DFT results

Task: estimate the r2SCAN+rVV10 shifted to the HSE06 gap result for Hg1 I4 Pb2 (R-3m, rhombohedral).
Answer: static refractive index n(0) 2.50, electronic dielectric constant 6.25, refractive index at 589 nm 2.74, double refraction at long wavelengths 0.022, optical birefringence at 589 nm 0.039 and direct absorption onset at α = 1 μm⁻¹ 2.82 eV

Q: What does r²SCAN give for Fe2 Pd1 Zr8 (C2/m, monoclinic)?
A: The elastic constant C44 is 44.2 GPa, the elastic constant C55 is 31.6 GPa, the elastic constant C66 is 48.1 GPa, the elastic constant C15 is -0.1 GPa, the elastic constant C25 is -3.8 GPa and the elastic constant C35 is 1.1 GPa.

Q: What does r²SCAN give for a random alloy of Ba0.75Ca0.25Al4 (I4/mmm)?
A: The heat of mixing is 4.9 meV atom⁻¹, the enthalpic interaction parameter is 0.131 eV per shared site, the calculated density is 3.19 g/cc and the excess volume over the linear Vegard interpolation between end members is 0.0 %.

Q: What does r²SCAN give for Ga1 Sc1 Ti1 (P4/nmm, tetragonal)?
A: The product of resistivity and electron mean free path along the least favourable axis is 50.4 ×10⁻¹⁶ Ω m² and the transport spin polarisation is 19 %.

Q: What does HSE06 with spin–orbit coupling give for free carriers (electrons) in Ba3 Mo2 O9 (R-3c, rhombohedral)?
A: The max. power factor/τ (T = 300 K) is 9.0 ×10¹⁰ W/(m K² s), the max. power factor/τ (T = 600 K) is 8.3 ×10¹⁰ W/(m K² s) and the max. power factor/τ (T = 900 K) is 8.7 ×10¹⁰ W/(m K² s).

Q: What does r2SCAN+rVV10 give for K2 Po5 (C2/m, monoclinic)?
A: The ⟨V_Bader⟩(K) is 23.5 Å³ and the ⟨V_Bader⟩(Po) is 46.6 Å³.

Q: What does HSE give for Ni7 O21 Sr9 (P1, triclinic)?
A: The computed Eg is 2.6 eV.

Task: estimate the PET-OMat-S (machine-learned potential) result for Au1 Nb8 (I4/mmm, tetragonal).
Answer: lowest zone-center optical phonon frequency (negative if imaginary) 94.73 cm⁻¹